| Formula | Space group | Case | Theory | Remark | Result |
|---|---|---|---|---|---|
| Hg$_{2}$Zn$_{3}$Se$_{4}$Te | R3m | - | SevenNet-l3i5+D3(BJ) (machine-learned potential) | - | volume per atom 26.5 A^3/atom |
| tetragonal lead titanate | - | interstitial Fe atom (Fe$_\text{i}$) | DD-RSH-CAM | further charges may be stable | average phonon energy for electron capture in charge state +3 73 meV |
| KPa$_{2}$O$_{5}$F | P4/mmm | - | r2SCAN | - | DOS effective mass m$_{d}$* of the conduction band 8.0 m0; electron effective density of states (Nc) at room temperature 5.6e+20 per cm³; energy difference between the first and second conduction bands 0.00 eV; valence-band hole effective mass 0.91 m0; effective hole mass for density of states calculations 2.2 m0; valence-band effective DOS at room temperature 8.1e+19 per cm³ |
| AgMg$_{3}$S$_{4}$ | Pm-3m | - | r2SCAN | - | electronic DOS at the Fermi energy 0.14 per eV per atom |